Simulation summary

[rVV10] monoclinic NiGa2S4 (No. 12): shortest S–neighbor distance in the first coordination shell = 2.247 Å, maximum first-shell S–neighbour separation r_max = 2.433 Å